First-principles data

| Formula | Space group | Case | Functional | Remark | Result |
|---|---|---|---|---|---|
| LaPd2Ge | Pnma | - | r2SCAN | - | density of states within about 0.4 eV of the Fermi energy 0.389 states/eV per atom |
| MgCdRh8Zn4Si2 | No. 139 | +1.5% shear deformation between [001] and [100] | HSE06 | - | density of states within about 0.4 eV of the Fermi energy 0.249 states/eV per atom; strain energy 0.995 meV per atom; τ 1.540 GPa |
| Y3GeS2 | C2/c | on the lattice of La3GeS2 | PBEsol | - | density of states within about 0.4 eV of the Fermi energy 0.329 states/eV per atom |
| PuAl3 | No. 166 | - | BEEF-vdW | not the ground state | density of states within about 0.4 eV of the Fermi energy 1.562 states/eV per atom; spin polarisation in the vicinity of the Fermi level 71.54 %; maximum local spin moment 5.144 μ_B |
| HfTiZr2N | No. 47 | - | LDA | - | density of states within about 0.4 eV of the Fermi energy 0.906 states/eV per atom; highest zone-center phonon frequency of the computed cell 586.4 cm-1 |
| Nb3WCr8 | No. 156 | vanadium substitutional on Nb (next to 12 Cr, 3 Nb and 1 W), sublattice concentration 1/9 | HSE06 | - | density of states within about 0.4 eV of the Fermi energy 0.703 states/eV per atom |
| Ti2W2N3 | No. 139 | - | HSE06 | - | density of states within about 0.4 eV of the Fermi energy 0.271 states/eV per atom |
| TiRu6Al5 | No. 12 | Cd substitutional on Al (site 1 of 3), sublattice concentration 1/15 | PBEsol | - | density of states within about 0.4 eV of the Fermi energy 0.772 states/eV per atom |